With r2SCAN meta-GGA, we obtain for WMo2B2 in Cmmm, no. 65 a cell volume (10 atoms) of 114.2 Å³.
Calculations on BeCdGe2Bi4 in I-4, no. 82 with SG4 yield a unit cell volume (Z = 2) of 490.5 Å³.
Calculations on Au in Im-3m with DFT (PBEsol) yield a volume of the conventional unit cell of 34.13 Å³ and a number of atoms in the cell of 2.
With DFT (PBEsol), we obtain for LiZnH2 in P4/mmm, no. 123 a cell volume (4 atoms) of 35.86 Å³.